First-principles data

With r2SCAN, we obtain for RhIr4Al5 (P4/mmm) a resistivity × MFP, worst axis of 31.7 ×10⁻¹⁶ Ω m².

With r2SCAN, we obtain for Ba3Ag2Ga4 (No. 12) a resistivity × MFP, worst axis of 118 ×10⁻¹⁶ Ω m².

Calculations on Nb3MoRu (No. 63) with r2SCAN yield a resistivity × MFP, worst axis of 17.0 ×10⁻¹⁶ Ω m².

With r2SCAN, we obtain for Li2ScTiS4 (No. 10) a resistivity × MFP, worst axis of 350 ×10⁻¹⁶ Ω m² and a spin polarization of the current of 100 %.